DFT results

Formula; Symmetry; Case; Method; Remark; Average electron effective mass [m₀]
K2I3BrF2; I4mm, no. 107; -; PBEsol; -; 0.34
Cd2Pb2S2SeTe; Amm2, no. 38; -; PBEsol; -; 0.36
silver copper vanadium selenide AgCu2VSe4; P-42m, no. 111; -; PBEsol; -; 1.62
lutetium indium gallium oxide LuIn2GaO6; P-6m2, no. 187; -; r2SCAN; -; 0.24
YbAcON; Pca2_1, no. 29; -; r2SCAN; -; 1.10
Be2SnSiPAs3; P1, no. 1; -; PBEsol; -; 0.29
BaPbLu4O8; Amm2; -; r2SCAN+rVV10; -; 0.71
AsS5F; P1, no. 1; -; BEEF-vdW; doubtful: it relaxed to a cell whose proportions differ from the given one's by over 8%; 0.95
Ca4Mg2As2BiSb; Cm, no. 8; uniaxially strained by +1% along [001]; r2SCAN; -; 0.34
thallium chromium fluoride Tl2CrF6; P-3m1, no. 164; -; r2SCAN+U; -; 48.00
PrP5O14; P2_1/c, no. 14; -; r2SCAN; -; 0.59
cadmium plutonium oxide Cd3PuO6; R-3, no. 148; -; r2SCAN; -; 14.00